{"compound": "CaSn(BO3)2", "space_group": "R-3", "method": "derived from HSE06, and from the study of self-trapping (r²SCAN, with the carrier's self-interaction removed), with any spin-orbit correction", "calculated bandgap with any SOC correction, minus the depth of the electron polaron level [eV]": 3.61}